r2SCAN meta-GGA run on CsKAu2S4 (space group P4/m) finished: computed energy gap = 1.24 eV
DFT-LDA run on NaLi2As (space group Fm-3m) finished: computed energy gap = 1.02 eV